Simulation summary

Crystal  Symmetry  System  Theory  Remark  Result
Zr2CuAu  P4mm  -  DFT-r2SCAN  -  bare plasma frequency ωpl 4.60 eV; √⟨v_F²⟩ 5.27 ×10⁵ m/s; ρλ 12.6 ×10⁻¹⁶ Ω m²; lowest plasma frequency ωp 4.16 eV; Drude plasma energy (maximum over directions) 4.80 eV; ρλ along the most favorable axis 11.5 ×10⁻¹⁶ Ω m²
CuMg2Ni3  R-3m  -  DFT-r2SCAN  -  shortest Ni–Ni bond length 2.40 Å; minimum nickel–copper bond distance d_min 2.41 Å; minimum magnesium–nickel bond distance d_min 2.81 Å
Br5LaPr  P21/m  -  DFT-HSE06  4f levels left out  theoretical minimum direct band gap 1.07 eV
Ag6O20Te4W3  C2/c  Te-on-Ag antisite (Te_Ag), Wyckoff position 8f (0.11, 0.15, 0.7), chemical potentials set by the host's decomposition products  r2SCAN with HSE06 band edges  -  ΔHf (EF = E_VBM + Eg/2) 2.74 eV
CuIrPt2  Cmmm  -  DFT-r2SCAN  -  per-atom electron population of the occupied Ir(5d) states 7.9; DOS-weighted average of E − EF over occupied Ir 5d states -3.26 eV; per-atom electron population of the occupied Pt(5d) states 8.9; DOS-weighted average of E − EF over occupied Pt 5d states -3.70 eV; per-atom electron population of the occupied Cu(3d) states 9.8; DOS-weighted average of E − EF over occupied Cu 3d states -2.14 eV
In2MoO3  P-1  -  DFT-r2SCAN  -  formation energy per atom -1.5 eV per atom
NaRbS4W  P21/m  -  DFT-HSE06  -  theoretical minimum direct band gap 2.67 eV; theoretical electronic band gap Eg with SOC included 2.61 eV; theoretical spin-orbit-corrected direct band-gap energy 2.68 eV
La3Pt4Ge6  P21/m  -  DFT-r2SCAN  -  average Bader volume of La 21.2 Å^3; average Bader volume of Pt 23.4 Å^3; average Bader volume of Ge 17.8 Å^3